Task: estimate the G0W0 from r²SCAN result for In$_2$Sn (space group P-3m1, trigonal).
Answer: G0W0 electron lifetime at 2 eV 10.3 fs, single-shot GW inelastic MFP of excited electrons at 2 eV 15.3 nm, single-shot GW inelastic MFP of excited electrons at 5 eV 3.1 nm, G0W0 quasiparticle lifetime of holes 2 eV below the Fermi level 12.7 fs and hot-hole inelastic mean free path λ$_h$ at 2 eV from one-shot GW 15.2 nm